Calculated properties

monoclinic Hf4NiAuP2 in Pm
functional: DFT-r2SCAN
energy above the ground-state hull: 87 meV atom⁻¹
cohesive energy per atom: 5.98 eV per atom
density of states at the Fermi level: 0.55 per eV per atom
γ_bare: 10.32 mJ/(mol K²)
ρ_calc: 12.44 g/cm³
formation enthalpy with spin-orbit coupling: -0.956 eV per atom